First-principles data

Fe6Ta4O19 [P-31m] | DFT-r2SCAN | cell volume V 426.6 Å³ | number of formula units Z 1
As1 Cd2 Cl1 [I-42d] | r²SCAN-L | cell volume V (16 atoms) 474.6 Å³
Zn2STe [P-4m2] | PET-OMat-S (machine-learned potential) | cell volume V 98.73 Å³ | number of formula units Z 1
double perovskite Cs2NaInF6 | PET-OMAD-S (machine-learned potential) | cell volume V 700.3 Å³ | number of atoms in the cell 40 | volume per atom 17.51 Å³
Al2 Ga1 N3 [P-3m1] | DFT-r2SCAN | cell volume V 51.70 Å³ | number of formula units Z 1
Ho2 Ru2 Sc1 Si3 [Cmcm] | DFT-PBEsol | cell volume V 570.9 Å³ | number of formula units Z 4
Bi1 S3 Sb1 [Cm] | MACE-MPA-0+D3(BJ) (machine-learned potential) | cell volume V 484.7 Å³ | number of atoms in the cell 20
As8 K1 Na7 Pt8 S16 [P1] | r²SCAN+rVV10 | cell volume V 871.2 Å³ | number of atoms in the cell 40
Cd1 La2 Y1 [P4/mmm] | SCAN+rVV10 | cell volume V 122.5 Å³ | number of formula units Z 1
As1 Hf1 Os1 [P-62m] | DFT-r2SCAN | cell volume V (Z = 3) 146.2 Å³
Al17 N3 O21 [P1] | r²SCANh | cell volume V 372.3 Å³ | number of atoms in the cell 41
C22 I14 [C2/m] | HSE06+D3 | cell volume V (72 atoms) 1878 Å³ | volume per atom 26.08 Å³
As1 B1 In1 Sb1 [R3m] | vdW-DF-C09 | cell volume V (hexagonal axes, Z = 3) 257.2 Å³
Ba3CaZn4Ge4 [C2/m] | DFT-r2SCAN | cell volume V 629.1 Å³ | number of atoms in the cell 24
S2 Se2 Ti1 W1 [P3m1] | r²SCAN+rVV10 | cell volume V (Z = 1) 119.8 Å³
Ba1 Si1 Sr1 [F-43m] | LC-ωPBE | cell volume V (12 atoms) 475.5 Å³